Calculated properties

Calculations on Al2Mn2TbC (P4/mmm) with r²SCAN yield a unit cell volume (6 atoms) of 91.44 Å³.
With r²SCAN, we obtain for Pd2InBi2 (P4/mmm) a unit cell volume of 222.6 Å³ and a number of formula units Z of 2.
With GGA-PBE, we obtain for Pb4RhCs (I4/mcm) a unit cell volume of 856.8 Å³ and a number of formula units Z of 4.
With r²SCAN, we obtain for InAgTi2Zr4 (Pm) a unit cell volume (8 atoms) of 162.9 Å³.
Calculations on paraelectric NbLiO3 with PBEsol+U yield a unit cell volume (hexagonal axes) of 317.3 Å³ and a number of formula units Z of 6.
Calculations on Sn3In3Sr2BaH3 (R3) with GGA-PBEsol yield a unit cell volume (hexagonal axes, Z = 3) of 876.1 Å³.
Calculations on GaAlPAs (R3m) with PBE+D3(BJ) yield a unit cell volume (hexagonal axes) of 260.7 Å³ and a number of formula units Z of 3.
Calculations on LaHfNO2 (Pmma) with r²SCAN yield a unit cell volume of 140.0 Å³ and a number of formula units Z of 2.
Calculations on InYN2 (Cm) with PET-OMat-S (machine-learned potential) yield a unit cell volume (Z = 6) of 333.4 Å³.
Calculations on Sc2TiGaO (P4/mmm) with SevenNet-0 (machine-learned potential) (remark: doubtful: it relaxed to a cell whose proportions differ from the given one's by over 8%) yield a unit cell volume of 78.98 Å³, a number of formula units Z of 1 and a volume per atom of 15.80 Å³.
Calculations on HfTi2SiO8 (Cmm2) with GGA-PBEsol yield a unit cell volume (Z = 2) of 245.1 Å³.
Calculations on Ag3Ca2 (Immm) with r²SCAN yield a unit cell volume (Z = 2) of 242.2 Å³.
With GGA-PBEsol, we obtain for In3HgSr (I4mm) a unit cell volume (10 atoms) of 272.3 Å³.
With r²SCAN, we obtain for Fe2Rh5Ir2 (P-1) a unit cell volume (9 atoms) of 122.2 Å³.
Calculations on In2Cu2SeS3 (C2) with r²SCAN+rVV10 yield a unit cell volume of 347.4 Å³ and a number of formula units Z of 2.
With BLYP, we obtain for RhGd (Pm-3m) a unit cell volume of 43.62 Å³ and a number of formula units Z of 1.
Calculations on SnHg12F7 (P1) with r²SCAN+rVV10 yield a unit cell volume of 427.0 Å³, a number of formula units Z of 1 and a volume per atom of 21.35 Å³.
Calculations on hcp Ni with EAM (force field) yield a unit cell volume of 21.99 Å³, a number of atoms in the cell of 2 and a volume per atom of 10.99 Å³.
Calculations on HgZn3Se2Te2 (Amm2) with r²SCAN yield a unit cell volume (16 atoms) of 433.7 Å³.
With GGA-PBEsol, we obtain for NiFe5Mn2 (P4mm) a unit cell volume of 87.21 Å³, a number of atoms in the cell of 8 and a volume per atom of 10.90 Å³.
With rev-vdW-DF2, we obtain for YbB6 (Pm-3m) a unit cell volume (7 atoms) of 69.37 Å³.
Calculations on Ti2Dy2O7 (P21) with r²SCAN yield a unit cell volume (Z = 4) of 512.6 Å³ and a volume per atom of 11.65 Å³.
With r²SCAN, we obtain for HgLi2SiO4 (Pnma) a unit cell volume (32 atoms) of 360.3 Å³ and a volume per atom of 11.26 Å³.
Calculations on PbMnO(BO3) (Pnma) with r²SCAN+U+rVV10 yield a unit cell volume of 340.2 Å³ and a number of formula units Z of 4.
Calculations on Cu with GGA-PBEsol yield a unit cell volume of 45.75 Å³ and a number of atoms in the cell of 4.
With GGA-PBEsol, we obtain for Zn3Au2Sc2 (C2/m) a unit cell volume of 240.7 Å³, a number of formula units Z of 2 and a volume per atom of 17.20 Å³.
Calculations on Al5Pd3Y2 (Ibam) with r²SCAN yield a unit cell volume (Z = 4) of 736.4 Å³.
Calculations on HgAgCsSe2 (I-4m2) with PET-MAD-S 1.6 (machine-learned potential) yield a unit cell volume (10 atoms) of 295.5 Å³ and a volume per atom of 29.55 Å³.
With HSE06, we obtain for KCsO8Cl2 (R-3m) a unit cell volume (hexagonal axes, 36 atoms) of 645.6 Å³.
Calculations on Y2PtO5 (C2/m) with r²SCAN yield a unit cell volume (Z = 4) of 429.8 Å³.
With r²SCAN, we obtain for Al2GaHf (I4/mmm) a unit cell volume (Z = 2) of 136.0 Å³ and a volume per atom of 17.00 Å³.
With GGA-PBEsol, we obtain for In3PtPd2U3 (P-6) a unit cell volume (9 atoms) of 188.0 Å³ and a volume per atom of 20.89 Å³.